Simulation summary

According to r²SCAN, LaZr₄N₅ (space group I4/m) has a net moment per formula unit of 0.00 μB. According to r²SCAN, Pd₄Zn (space group R3̄m) (remark: the magnetic order is undecided) has a net moment per formula unit of 0.6 μB. According to r2SCAN+U, Ag₄NiCo₂MnO₈ (space group P312) (remark: the magnetic order is undecided) has a net moment per formula unit of 0.33 μB. According to r²SCAN, KV₄O₈ (space group Cm) (remark: another spin order may be lower) has a net moment per formula unit of 5.00 μB. At the PBEsol level, NaScIrH₆ (space group F4̄3m) shows a net moment per formula unit of 0.00 μB. At the HSE06 level, PbTiO₃ (space group R3̄) shows a net moment per formula unit of 0.00 μB. At the PBEsol level, Fe₂CuAl₃ (space group P4/mmm) (remark: the magnetic order is undecided) shows a net moment per formula unit of 0.34 μB. According to HISS, PuIn₂ (space group Fd3̄m) (remark: another spin order may be lower) has a net moment per formula unit of 5.9 μB.